First-principles data

Crystal; Space group; Method; Result
hexagonal Pd3Cd; No. 194; DFT (PBEsol); "cell volume (8 atoms) 124.1 Å³; volume per atom 15.51 Å³"
trigonal Al2WO6; No. 150; r2SCAN meta-GGA; cell volume (27 atoms) 257.3 Å³